At the r2SCAN+rVV10 level, Ag1 As2 Au1 Cs4 [C2/m] shows a formation energy of -0.56 eV per atom.
At the r2SCAN shifted to the HSE06 gap level, Cm2WN4 [Fddd] shows a refractive index at long wavelengths of 2.69, an electronic permittivity of 7.22, a refractive index at 589 nm of 2.90, a birefringence at long wavelengths of 0.091, a birefringence at 589 nm of 0.071 and an onset of direct absorption at 1 per μm of 2.35 eV.
According to r2SCAN, V_S^× in Cd2 O1 S1 [I-42d] (sulfur chemical potential at its upper limit) has a change of net moment of 0.0 μB.
At the r2SCAN level, Ra2AlAmO5 [P21] shows a field gradient Vzz (Al) of -1.30 ×10²¹ V/m², a field gradient's asymmetry (Al) of 0.45, a quadrupole coupling size (Al) of 4.60 MHz and a highest NQR line (Al) of 1.33 MHz.
At the r2SCAN level, Cu4 Si2 Sr3 [C2/m] shows a nearest neighbours (Cu–Si) of 2.44 Å and a nearest neighbours (Sr–Cu) of 2.96 Å.
At the r2SCAN with spin–orbit coupling level, p-type transport in Au1 Sn1 Y1 [P6_3mc] (remark: The undoped crystal's own electrons and holes change the coefficient by 10 μV/K or more up to 10²⁰ per cm³ at 300 K, up to 10²⁰ at 600 K and up to 10²⁰ at 900 K, and the second set's often at heavier doping and lower temperature too. Those values, of which some even have their sign reversed, hang on the overlap, and on giving electrons and holes the same relaxation time. r2SCAN can close a real gap. HSE06 gives these bands no gap) shows a Seebeck coefficient at 900 K (doping 1e+18 per cm³) of -18 μV/K, a Seebeck coefficient at 900 K (doping 1e+19 per cm³) of -18 μV/K, a Seebeck coefficient at 900 K (doping 1e+20 per cm³) of -10 μV/K and a Seebeck coefficient at 900 K (doping 1e+21 per cm³) of 27 μV/K.
At the r2SCAN level, C5 O1 Sc12 [C2/m] shows a magnetic moment of 0.06 μB per atom.
At the r2SCAN+rVV10 level, As2O5(100) [P2_12_12_1] on top of SrSe(100) [Fm-3m] shows a shortest distance across of 2.38 Å.
At the HSE06 level, Y3AgAuIn [I4/mmm] shows a calculated band gap of 0.00 eV.
According to r2SCAN, the (010) facet of Bi2 O2 S1 [Pnnm] has a surface energy of 0.45 J/m².
According to r2SCAN with spin–orbit coupling, HT-TiPtGe [Pnma] (remark: The undoped crystal's own electrons and holes change the coefficient by 10 μV/K or more up to 10²⁰ per cm³ at 300 K, up to 10²¹ at 600 K and up to 10²¹ at 900 K, and the second set's often at heavier doping and lower temperature too. Those values hang on the overlap, and on giving electrons and holes the same relaxation time. HSE06 gives these bands no gap) has a undoped Seebeck coefficient with scattering by density of states (300 K) of -26 μV/K, a undoped Seebeck coefficient with scattering by density of states (600 K) of -29 μV/K and a undoped Seebeck coefficient with scattering by density of states (900 K) of -20 μV/K.
According to r2SCAN, the (10-11) facet of Ga2 N2 Ti3 V1 [P3m1] has a surface energy of 1.92 J/m².